DFT results

| Compound | Space group | System | Functional | Lowest optical-branch frequency at the BZ center (negative for an imaginary mode) [1/cm] |
|---|---|---|---|---|
| OsTa2 | P-3m1 | - | GGA-PBEsol | 139.7 |
| In4LaCa | Imm2 | ε = -3% along [100], all other strain components zero | GGA-PBEsol | 36.77 |
| RuSi | Immm | - | MACE-MPA-0 (machine-learned potential) | 127.5 |
| Ga3TeSe2 | Cm | +1% biaxial strain in the (001) plane, other dimensions held | PET-OMAD-S+D3(BJ) (machine-learned potential) | 45.43 |